* Cr0.5Ni0.5B (Cmcm), random solid solution: DFT-r2SCAN formation energy per atom -0.28 eV per atom